{"compound": "La₃Rh₂In₃", "space_group": "C2/m, #12", "method": "r²SCAN", "stiffness coefficient c46 [GPa]": -1.3}
{"compound": "SrAu₈Zn₄", "space_group": "I4/mmm, #139", "method": "r²SCAN", "stiffness coefficient c11 [GPa]": 170, "stiffness coefficient c12 [GPa]": 99.0, "stiffness coefficient c13 [GPa]": 81.1, "stiffness coefficient c33 [GPa]": 151, "stiffness coefficient c44 [GPa]": 5.9, "stiffness coefficient c66 [GPa]": 24.6}